1. ZnNbTi [No. 12]: r²SCAN DOS at the Fermi level 0.64 per eV per atom
2. Sn₂GaMg₉ [No. 123]: r²SCAN elastic constant C11 90.3 GPa, elastic constant C12 27.0 GPa, elastic constant C13 25.1 GPa, elastic constant C33 89.2 GPa, elastic constant C44 24.2 GPa, elastic constant C66 26.1 GPa
3. YNb2Pd9 [I4/mmm]: r²SCAN DOS at the Fermi level 0.31 per eV per atom
4. PdCs₄P₂S₈ [No. 2]: r²SCAN+rVV10 elastic constant C24 -2.4 GPa, elastic constant C25 1.8 GPa, elastic constant C26 -1.0 GPa, elastic constant C34 -6.6 GPa, elastic constant C35 4.1 GPa, elastic constant C36 0.4 GPa
5. Ni24Ru3OsZn4 [Cmmm]: r²SCAN (remark: the magnetic order is undecided) site magnetic moment (max.) 0.62 μB, saturation magnetisation μ_0M_s 0.25 T, abs((N_↑ − N_↓)/(N_↑ + N_↓)) at EF 20 %, energy advantage of parallel spin alignment over the best alternative arrangement 4 meV per magnetic atom
6. Fe₂Yb₂LiN₃ [No. 15]: r²SCAN main component Vzz of the EFG tensor at Li -0.33 ×10²¹ V/m², EFG asymmetry (Li) 0.18, modulus of the lithium nuclear quadrupole coupling e²Qq/h 0.316 MHz, highest NQR transition frequency for Li 0.159 MHz, main component Vzz of the EFG tensor at Fe 8.28 ×10²¹ V/m², EFG asymmetry (Fe) 0.72
7. Al₁₁Ga₉Zn₄ [No. 65]: r²SCAN (ρλ)_max (worst transport axis) 10.9 ×10⁻¹⁶ Ω m²
8. interface of In₀.₆₂₅Al₀.₃₇₅As₀.₉₃₇₅P₀.₀₆₂₅ with InP on a (001) InP substrate: HSE06+SOC barrier height for electrons going from In₀.₆₂₅Al₀.₃₇₅As₀.₉₃₇₅P₀.₀₆₂₅ to InP -0.071 eV, barrier height for holes going from In₀.₆₂₅Al₀.₃₇₅As₀.₉₃₇₅P₀.₀₆₂₅ to InP 0.256 eV, theoretical bandgap of In₀.₆₂₅Al₀.₃₇₅As₀.₉₃₇₅P₀.₀₆₂₅ 1.199 eV, theoretical bandgap of InP 1.384 eV
9. VTa₂Ba₃O₉ [No. 164], (01-11) slab, top layer Ba₃O₃, then Ta₂VO₆, from the bulk band edges: HSE (remark: The ionisation energy lies outside the usual range, so it may be wrong) surface ionization energy 1.62 eV
10. α-FeSi₂/Si(100) interface, with W segregated at the interface: r²SCAN with HSE06 band edges (remark: this method failed its lab check) Schottky barrier to the conduction band 0.59 eV, Schottky barrier to the valence band 0.53 eV
11. OsAcH₅ [No. 63]: r²SCAN shifted to the HSE06 gap long-wavelength index of refraction 2.53, ion-clamped dielectric constant 6.38, RI at 589 nm 2.73, long-wavelength Δn 0.244, birefringence value (Δn) at λ = 589 nm 0.504, direct absorption edge (α = 1 μm⁻¹) 2.64 eV
12. Pt₉CrTi₂ [No. 123]: r²SCAN elastic constant C11 357 GPa, elastic constant C12 195 GPa, elastic constant C13 192 GPa, elastic constant C33 356 GPa, elastic constant C44 128 GPa, elastic constant C66 137 GPa
13. SnAuAg₂Te₄ [No. 121]: r²SCAN+rVV10 E_form -0.07 eV/atom
14. Co₃W₂P [No. 194]: r²SCAN main component Vzz of the EFG tensor at P -3.79 ×10²¹ V/m², EFG asymmetry (P) 0.00
15. InAlAs2 [R3m], C on As's site, site 3a at 0 0 0.62, in the growth that favours it most: r²SCAN+rVV10 with HSE06 band edges defect formation energy E^f for a mid-gap Fermi level 1.52 eV
16. Zn₁₁CuTi [No. 12]: r²SCAN modulus of the copper nuclear quadrupole coupling e²Qq/h 5.12 MHz, highest NQR transition frequency for Cu 2.64 MHz